IrRuNi (space group Ama2, No. 40) was studied in r2SCAN, where its D(E_F) equals 1.22 per eV per atom.

InHf₆N (space group R3̄, No. 148) was studied in r2SCAN, where its D(E_F) equals 0.74 per eV per atom.

Within r2SCAN, Ru₅Si₃ (space group Pbam, No. 55) (for T = 600 K) is found to have a 50% quantile of the κ_L-weighted phonon frequency distribution of 68 cm⁻¹ and a 90% quantile of the κ_L-weighted phonon frequency distribution of 181 cm⁻¹.

HoTlTe₂ (space group R3̄m, No. 166) was studied in r2SCAN+rVV10, where its principal component of the electric field gradient at the thallium site equals -3.42 ×10²¹ V/m², its asymmetry parameter of the electric field gradient at Tl equals 0.00, its principal component of the electric field gradient at the tellurium site equals 3.54 ×10²¹ V/m² and its asymmetry parameter of the electric field gradient at Te equals 0.00.

C₃H₆BrLiN₂ (space group P2₁/c, No. 14) was studied in r2SCAN+rVV10, where its distance between the nearest carbon and hydrogen atoms equals 1.09 angstrom, its distance between the nearest carbon and nitrogen atoms equals 1.17 angstrom, its distance between the nearest lithium and nitrogen atoms equals 1.98 angstrom and its distance between the nearest lithium and bromine atoms equals 2.50 angstrom.

ordered V₃Ge₀.₅Sn₀.₅ (space group Pm3̄, No. 200) was studied in HSE06 (remark: doubtful: it includes the strain energy of another functional's geometry), where its heat of formation equals -0.27 eV per atom.

Within r2SCAN, V9Mn2 (space group C2/m) is found to have a C11 of 289 GPa, a C12 of 177 GPa, a C13 of 179 GPa, a C22 of 274 GPa, a C23 of 197 GPa and a C33 of 260 GPa.

Ag₂Ni₃Mg (space group P3̄m1, No. 164) was studied in EAM (force field) (remark: without LO-TO splitting), where its highest Γ-point phonon frequency equals 347 cm⁻¹.

BiGaPt₂Ti₂ (space group I4̄2d, No. 122) was studied in r2SCAN, where its principal component of the electric field gradient at the titanium site equals 2.19 ×10²¹ V/m², its asymmetry parameter of the electric field gradient at Ti equals 0.99, its magnitude of the Ti quadrupole coupling constant equals 13.1 MHz, its highest ν_NQR(Ti) equals 2.51 MHz, its principal component of the electric field gradient at the gallium site equals -1.06 ×10²¹ V/m² and its asymmetry parameter of the electric field gradient at Ga equals 0.00.

Within PBEsol, Sn₆CuAu₂Ni₃ (112̄0) (space group P3̄1m, No. 162) (slab thickness = 3.5 Å) (remark: doubtful) is found to have an electronic density of states near the Fermi level (within about 0.2 eV) of 0.670 states/eV per atom.

Within r2SCAN+rVV10, C₃H₅N₅O₃Zn (space group Cc, No. 9) is found to have an energy separation between the two highest valence bands of 0.00 eV.

pyrochlore Lu2Ti2O7 (space group Fd-3m) was studied in r2SCAN, where its one-third of the trace of the high-frequency dielectric tensor equals 5.474, its static refractive index n(0) averaged over directions equals 2.340 and its birefringence (n_e − n_o) equals 0.000.